{"formula": "hexagonal CsSc4As2Te3", "sg": "#187", "xc": "r²SCAN", "total magnetic moment [μB per formula unit]": 0.00}
{"formula": "m-Nb12O29", "xc": "r²SCAN", "remark": "the magnetic order is undecided", "total magnetic moment [μB per formula unit]": 1.41}
{"formula": "rhombohedral Ti4Rh5Sn6", "sg": "#166", "xc": "r²SCAN", "total magnetic moment [μB per formula unit]": 0.00}
{"formula": "TiRhSn", "sg": "F-43m", "xc": "r²SCAN", "total magnetic moment [μB per formula unit]": 0.98}
{"formula": "beta-GaAlO3", "xc": "HSE06", "total magnetic moment [μB per formula unit]": 0.00}
{"formula": "Cs3YF6", "sg": "Fm-3m", "xc": "GGA-PBE", "total magnetic moment [μB per formula unit]": 0.00}
{"formula": "ScSeS", "sg": "P-1", "xc": "r2SCAN+rVV10", "total magnetic moment [μB per formula unit]": 0.00}
{"formula": "Fe7Ru", "sg": "Im-3m", "xc": "GGA-PBEsol", "remark": "another spin order may be lower", "total magnetic moment [μB per formula unit]": 16.48}
{"formula": "orthorhombic Ru2Ge3", "sg": "#60", "xc": "r²SCAN", "total magnetic moment [μB per formula unit]": 0.00}
{"formula": "orthorhombic Sr2YCu2AlO7", "sg": "#46", "xc": "r²SCAN", "total magnetic moment [μB per formula unit]": 0.00}
{"formula": "VTaO4", "sg": "Cmmm", "xc": "GGA-PBEsol", "remark": "other calculations of this phase find no net moment", "total magnetic moment [μB per formula unit]": 1.94}
{"formula": "BaCoO2", "sg": "P3121", "xc": "r2SCAN+U", "total magnetic moment [μB per formula unit]": 0.00}
{"formula": "cubic Ti6Fe7Al16", "sg": "#225", "xc": "r²SCAN", "total magnetic moment [μB per formula unit]": 3.35}
{"formula": "cubic MnAl", "sg": "#221", "xc": "r²SCAN", "remark": "another spin order may be lower", "total magnetic moment [μB per formula unit]": 3.19}
{"formula": "rutile ZnF2", "sg": "P42/mnm", "xc": "GGA-PBE", "total magnetic moment [μB per formula unit]": 0.00}
{"formula": "monoclinic Fe3NiB4", "sg": "#8", "xc": "GGA-PBE", "remark": "another spin order may be lower", "total magnetic moment [μB per formula unit]": 1.66}
{"formula": "CsMnTc2O8", "sg": "C2/m", "xc": "r²SCAN", "total magnetic moment [μB per formula unit]": 4.00}
{"formula": "cubic BeCr2Se4", "sg": "#227", "xc": "r²SCAN", "total magnetic moment [μB per formula unit]": 0.00}
{"formula": "LiErSe2", "sg": "R-3m", "xc": "GGA-PBEsol", "remark": "other calculations of this phase find no net moment", "total magnetic moment [μB per formula unit]": 2.89}
{"formula": "trigonal Fe2Si", "sg": "#164", "xc": "r²SCAN", "total magnetic moment [μB per formula unit]": 0.00}
{"formula": "monoclinic CrTiVS4", "sg": "#8", "xc": "r²SCAN", "total magnetic moment [μB per formula unit]": 0.00}
{"formula": "NbAs7O13", "sg": "R3m", "xc": "r2SCAN+D4", "total magnetic moment [μB per formula unit]": 0.00}
{"formula": "tetragonal Li2InGaTe4", "sg": "#121", "xc": "HSEsol", "total magnetic moment [μB per formula unit]": 0.00}
{"formula": "Y7Rh2Te2", "sg": "Imm2", "xc": "r²SCAN", "total magnetic moment [μB per formula unit]": 0.00}
{"formula": "tetragonal SrPt2Si2", "sg": "#129", "xc": "r2SCAN+rVV10", "total magnetic moment [μB per formula unit]": 0.00}
{"formula": "Sc3CAs", "sg": "Cmcm", "xc": "r²SCAN", "total magnetic moment [μB per formula unit]": 0.00}
{"formula": "orthorhombic La2CoO4", "sg": "#65", "xc": "GGA-PBEsol", "remark": "not the ground state", "total magnetic moment [μB per formula unit]": 0.00}
{"formula": "rhombohedral Ni2O3", "sg": "#167", "xc": "GGA-PBE", "total magnetic moment [μB per formula unit]": 1.02}
{"formula": "orthorhombic Na2N", "sg": "#35", "xc": "rev-vdW-DF2", "total magnetic moment [μB per formula unit]": 0.00}
{"formula": "monoclinic Y2TiO5", "sg": "#12", "xc": "r²SCAN", "total magnetic moment [μB per formula unit]": 0.00}
{"formula": "monoclinic Co7Pt3", "sg": "#12", "xc": "r²SCAN", "total magnetic moment [μB per formula unit]": 15.03}
{"formula": "tetragonal MnFe5Ni2", "sg": "#131", "xc": "WC", "remark": "another spin order may be lower", "total magnetic moment [μB per formula unit]": 17.71}